Simulation summary

Ca2LaSiN (P4/mmm) by hybrid DFT (HSE06) -> theoretical band gap 0.00 eV
Na2CN2 (C2/m) by DFT (PBEsol) -> theoretical band gap 3.13 eV
Fe2B (I4/mcm), (100) surface, 10.0 Å film by hybrid DFT (HSE06) -> theoretical band gap 0.00 eV; vs measured: bulk Fe2B (I4/mcm): band gap 0 eV (a metal, no gap)
AgBiS2 (C2/c) by hybrid DFT (HSE06) -> theoretical band gap 1.73 eV; vs measured: AgBiS2 (phase not stated): band gap 0.9 eV (reflectivity)
ZrSi7C3Ge5 (R3m) by r2SCAN+SOC -> theoretical band gap 0.00 eV
CoNi3 (P-6m2), (11-20) surface, 6.1 Å film by HSEsol -> theoretical band gap 0.00 eV
InSb2Se3 (P-1) by r2SCAN+rVV10 -> theoretical band gap 0.14 eV
Dy2Mn12P7 (P-6) by DFT (r2SCAN) (remark: 4f levels left out) -> theoretical band gap 0.00 eV